Calculated properties

DFT-r2SCAN predicts that Rh3Ir3Pt [R-3] has a permittivity at 633 nm (ε1) of -33 and a permittivity at 633 nm (ε2) of 35.

DFT-r2SCAN predicts that ScMnCoP2 [I-4m2] has an electrons per atom (filled shells, Sc 3d) of 2.0, a band centre from the Fermi level (filled shells, Sc 3d) of -2.81 eV, an electrons per atom (filled shells, Mn 3d) of 6.2, a band centre from the Fermi level (filled shells, Mn 3d) of -2.01 eV, an electrons per atom (filled shells, Co 3d) of 8.0 and a band centre from the Fermi level (filled shells, Co 3d) of -2.46 eV.